Ca2Al(OH)6I·2H2O (P1) | r2SCAN + spin-orbit coupling | band gap E_g including spin-orbit coupling (r2SCAN): 4.63 eV
C19H11Br2NO (P-1) | r2SCAN + spin-orbit coupling | band gap E_g including spin-orbit coupling (r2SCAN): 2.75 eV
Ba9Ge4O (I4/m) | r2SCAN + spin-orbit coupling | band gap E_g including spin-orbit coupling (r2SCAN): 0.32 eV
CaAl2TeO6 (C2/c) | r2SCAN + spin-orbit coupling | band gap E_g including spin-orbit coupling (r2SCAN): 3.59 eV
BiSbS3 (Pnma) | r2SCAN + spin-orbit coupling | band gap E_g including spin-orbit coupling (r2SCAN): 1.06 eV
Li2Ga2GeS6 (Fdd2) | r2SCAN + spin-orbit coupling | band gap E_g including spin-orbit coupling (r2SCAN): 3.01 eV [experiment: band gap 3.36 eV (orthorhombic, approximate)]
bismuth selenobromide (P6_3mc) | r2SCAN + spin-orbit coupling | band gap E_g including spin-orbit coupling (r2SCAN): 0.77 eV [experiment: BiSeBr (Pnma): optical gap 1.54 eV (light polarised E perpendicular to c)]
Bi2CuTaO6 (P2_1/c) | r2SCAN + spin-orbit coupling | band gap E_g including spin-orbit coupling (r2SCAN): 1.30 eV
Li2TlAsBr6 (R-3) | r2SCAN + spin-orbit coupling | band gap E_g including spin-orbit coupling (r2SCAN): 2.32 eV
Fr2IBr (R-3m) | r2SCAN + spin-orbit coupling | band gap E_g including spin-orbit coupling (r2SCAN): 3.84 eV
Hg3SbAsS3 (P2_1/c) | r2SCAN + spin-orbit coupling | band gap E_g including spin-orbit coupling (r2SCAN): 1.58 eV
BaCaAsH (P63mc) | r2SCAN + spin-orbit coupling | band gap E_g including spin-orbit coupling (r2SCAN): 1.94 eV
C2H6N6O2 (Cc) | r2SCAN + spin-orbit coupling | band gap E_g including spin-orbit coupling (r2SCAN): 3.22 eV
TlIn4Cl5 (I4/m) | r2SCAN + spin-orbit coupling | band gap E_g including spin-orbit coupling (r2SCAN): 1.50 eV
K3LiP2O7 (C222_1) | r2SCAN + spin-orbit coupling | band gap E_g including spin-orbit coupling (r2SCAN): 5.79 eV
Cs4SeS (P4/mmm) | r2SCAN + spin-orbit coupling | band gap E_g including spin-orbit coupling (r2SCAN): 2.24 eV